{"formula": "ordered Hf0.5Ti0.5As", "sg": "No. 186", "case": "(0001) face, outermost layer half a plane of As, subsurface Ti and, on the other side, outermost layer half a plane of As, subsurface Hf", "xc": "r2SCAN", "mean surface energy [J/m²]": 1.92, "mean tensile surface stress averaged over directions [N/m]": 1.3}
{"formula": "ScCrV2O6", "sg": "No. 1", "xc": "r2SCAN+U and HSE06", "highest polar longitudinal frequency [cm-1]": 756}
{"formula": "Na8GdGa5Ge6O24(BH4)2", "sg": "P-4", "xc": "PBE0", "formation energy [eV per atom]": -1.6}
{"formula": "SrIr2P2", "sg": "No. 154", "xc": "r2SCAN", "specific heat at 300 K [J/(g K)]": 0.210}
{"formula": "Ba3MnS5", "sg": "I4/mcm", "xc": "r2SCAN+rVV10", "remark": "without LO-TO splitting", "highest zone-center phonon frequency [cm⁻¹]": 444}
{"formula": "Sr3Ga2Ge2", "sg": "No. 71", "xc": "r2SCAN", "mean Bader charge (Sr) [e]": 1.33, "mean Bader charge (Ga) [e]": -0.53, "mean Bader charge (Ge) [e]": -1.47}
{"formula": "Sr2Ca3Sb4", "sg": "No. 14", "xc": "HSE06 + spin-orbit coupling", "undoped conductivity over relaxation time (third, 300 K) [×10¹⁸ per Ω m s]": 0.00022, "undoped conductivity over relaxation time (third, 600 K) [×10¹⁸ per Ω m s]": 0.072, "undoped conductivity over relaxation time (third, 900 K) [×10¹⁸ per Ω m s]": 0.55}
{"formula": "Sn3S2Se4", "sg": "No. 156", "xc": "HSE06", "calculated smallest direct gap [eV]": 1.423}